VPd2Zn (P4/mmm, No. 123), using the VPd2Au cell parameters by PBEsol → ab-plane ρ × λ 10.80 10⁻¹⁶ Ω m², c-axis resistivity–mean free path product 11.16 10⁻¹⁶ Ω m²
Hf2Ru (I4/mmm, No. 139) by PBEsol → ab-plane ρ × λ 7.997 10⁻¹⁶ Ω m², c-axis resistivity–mean free path product 19.96 10⁻¹⁶ Ω m²
Y2NiGa (P4/mmm, No. 123) by PBEsol → ab-plane ρ × λ 14.13 10⁻¹⁶ Ω m², c-axis resistivity–mean free path product 21.72 10⁻¹⁶ Ω m², polycrystalline Poisson's ratio ν (Hill average) 0.303, v_L (polycrystal) 4.542 km/s, transverse sound velocity v_t of the polycrystalline aggregate 2.414 km/s, θ_D^el 294.4 K
Pd (R-3m) by r2SCAN → ab-plane ρ × λ 3.992 10⁻¹⁶ Ω m², c-axis resistivity–mean free path product 8.054 10⁻¹⁶ Ω m², structural energy difference ΔE relative to the fcc phase 21.26 meV/atom
HfAu (P4/mmm) by N12 → ab-plane ρ × λ 5.632 10⁻¹⁶ Ω m², c-axis resistivity–mean free path product 8.769 10⁻¹⁶ Ω m²
CuNiSb2 (P-3m1, No. 164) by r2SCAN → ab-plane ρ × λ 10.45 10⁻¹⁶ Ω m², c-axis resistivity–mean free path product 15.81 10⁻¹⁶ Ω m²
CaZnLaAg (P4mm, No. 99) by PBEsol → ab-plane ρ × λ 11.46 10⁻¹⁶ Ω m², c-axis resistivity–mean free path product 35.48 10⁻¹⁶ Ω m², polycrystalline Poisson's ratio ν (Hill average) 0.293, v_L (polycrystal) 3.528 km/s, transverse sound velocity v_t of the polycrystalline aggregate 1.908 km/s, θ_D^el 217.3 K
Zr2NbRh (P4/mmm, No. 123), using the Zr2NbAu cell parameters by PBEsol → ab-plane ρ × λ 7.728 10⁻¹⁶ Ω m², c-axis resistivity–mean free path product 10.29 10⁻¹⁶ Ω m²
AlHfPd2 (P4/mmm), on the lattice of MgHfPd2 by r2SCAN → ab-plane ρ × λ 9.595 10⁻¹⁶ Ω m², c-axis resistivity–mean free path product 9.277 10⁻¹⁶ Ω m²
tantalum digermanide (I4/mmm, No. 139), using the MoGe2 cell parameters by PBEsol → ab-plane ρ × λ 11.91 10⁻¹⁶ Ω m², c-axis resistivity–mean free path product 16.97 10⁻¹⁶ Ω m²
TiHfNiAu (P4mm, No. 99), using the TiTaNiAu cell parameters by PBEsol → ab-plane ρ × λ 10.82 10⁻¹⁶ Ω m², c-axis resistivity–mean free path product 17.43 10⁻¹⁶ Ω m²
Ta2TiMo3 (P4/mmm) by PBEsol → ab-plane ρ × λ 5.343 10⁻¹⁶ Ω m², c-axis resistivity–mean free path product 6.071 10⁻¹⁶ Ω m², polycrystalline Poisson's ratio ν (Hill average) 0.384, v_L (polycrystal) 4.967 km/s, transverse sound velocity v_t of the polycrystalline aggregate 2.158 km/s, θ_D^el 287.9 K
TiNi2Cu (P4/mmm) by PBEsol → ab-plane ρ × λ 10.44 10⁻¹⁶ Ω m², c-axis resistivity–mean free path product 30.81 10⁻¹⁶ Ω m²
PdNi3Ge2 (P4mm, No. 99) by PBEsol → ab-plane ρ × λ 25.08 10⁻¹⁶ Ω m², c-axis resistivity–mean free path product 33.59 10⁻¹⁶ Ω m², polycrystalline Poisson's ratio ν (Hill average) 0.394, v_L (polycrystal) 5.088 km/s, transverse sound velocity v_t of the polycrystalline aggregate 2.128 km/s, θ_D^el 307.2 K
Pd3Zn (P-6m2, No. 187) by PBEsol → ab-plane ρ × λ 7.218 10⁻¹⁶ Ω m², c-axis resistivity–mean free path product 14.70 10⁻¹⁶ Ω m²
Mg2AuAg (I-4m2) by r2SCAN → ab-plane ρ × λ 12.58 10⁻¹⁶ Ω m², c-axis resistivity–mean free path product 19.42 10⁻¹⁶ Ω m², structural energy difference relative to the Fm-3m form 53.86 meV/atom